Simulation summary

* FeMn2AsO6 (R3): PBE0 volume of the unit cell (hexagonal axes) 316.2 Å³, number of atoms in the cell 30
* GaAl2BBi4 (P3m1): SevenNet-0 (machine-learned potential) unit-cell volume 239.5 Å³, number of atoms in the cell 8
* BiLuCl6 (Amm2): r2SCAN unit cell volume 404.2 Å³, number of formula units Z 2, volume per atom 25.26 Å³
* Pb3Ge5 (Pm): PET-OMat-S (machine-learned potential) conventional cell volume (16 atoms) 495.9 Å³
* VTiO4 (Pc): PBEsol unit cell volume 120.5 Å³, number of atoms in the cell 12, volume per atom 10.04 Å³
* SiO2 (P1): PBE+D3(BJ) unit-cell volume (12 atoms) 204.3 Å³
* Tm3FeB5C2 (Cmcm): PBE cell volume (Z = 4) 483.1 Å³
* NbSi (Cmmm): LAK unit cell volume 64.26 Å³, number of atoms in the cell 4
* RuCu2O6 (P-1): r2SCAN unit cell volume (18 atoms) 200.3 Å³
* elpasolite CeKCs2F6: r²SCAN+U unit cell volume 900.8 Å³, number of atoms in the cell 40, volume per atom 22.52 Å³
* BaSb (P-6m2): PET-OMAD-S (machine-learned potential) unit-cell volume 165.4 Å³, number of atoms in the cell 4
* Cs4BaBr6 (R-3c): PET-MAD-S 1.6 (machine-learned potential) unit cell volume (hexagonal axes, 66 atoms) 3019 Å³
* CeSH (P63/mmc): PBEsol unit cell volume (Z = 2) 95.19 Å³
* ordered NaTa0.25Nb0.75N2 (P-4): r2SCAN unit cell volume (16 atoms) 249.0 Å³, volume per atom 15.57 Å³
* B3PAsSb (Imm2): PBEsol cell volume V 170.4 Å³, number of formula units Z 2
* BeO (P42/mnm): PET-MAD-S 1.6 (machine-learned potential) unit cell volume 56.75 Å³, number of formula units Z 4
* CdAl4SbP3Se (Pm): PBEsol unit-cell volume 466.7 Å³, number of atoms in the cell 20, volume per atom 23.33 Å³
* Zn4B6O13 (I-43m): r2SCAN volume of the conventional unit cell 416.3 Å³, number of formula units Z 2, volume per atom 9.050 Å³
* lanthanum orthoantimonate (I4_1/a): r²SCAN+D3(BJ) volume of the conventional unit cell 341.5 Å³, number of formula units Z 4
* Ga3Al2P2Bi3 (R3m): PBEsol unit cell volume (hexagonal axes, Z = 3) 804.4 Å³
* tetragonal perovskite TaSrNO2: PBEsol unit-cell volume 256.7 Å³, number of atoms in the cell 20
* Fe2HfGe (Fm-3m): PBEsol cell volume (Z = 4) 205.6 Å³
* NaCa(CN2)(N3) (P2/m): r2SCAN conventional cell volume (Z = 1) 114.9 Å³
* Mg3Ca4Sr2Ba3Si6O24 (P3): r2SCAN conventional cell volume 530.9 Å³, number of formula units Z 1, volume per atom 12.64 Å³